At the PBE level, rock-salt CrN (remark: not the ground state) shows a magnetic moment of 2.64 μB per formula unit.

According to HSE06, Ti12CdSr7O32 [Cm] has a magnetic moment per formula unit of 0.00 μB.

At the r2SCAN+rVV10 level, SnZr2S6 [P-3m1] shows a magnetic moment of 0.00 μB/formula unit.

According to PBEsol, HfVCSi [R3m] has a net moment of 0.38 μB/formula unit.

At the r²SCAN level, PaThC2 [I41/amd] shows a net magnetic moment of 0.00 μB/formula unit.

According to r²SCAN, Hg2BaF8 [C2] has a net moment of 0.00 μB/formula unit.

At the r²SCAN level, PdIrBaO6 [P312] (remark: other calculations of this phase find no net moment) shows a total magnetic moment per formula unit of 3.00 μB.

At the r²SCAN level, FeY3B7 [Cmcm] shows a magnetic moment of 0.58 μB per formula unit.

At the r2SCANh level, Sn7Be8NbAs16 [I-4] shows a total magnetic moment of 1.00 μB per formula unit.

At the r²SCAN level, Cs2TeO4 [Pnma] shows a magnetic moment of 0.00 μB/formula unit.

According to r²SCAN, NbTiH4 [P4/mmm] has a net moment of 0.00 μB/formula unit.

At the r²SCAN level, VYNaO4 [Pbcm] shows a total moment μ_tot of 0.00 μB per formula unit.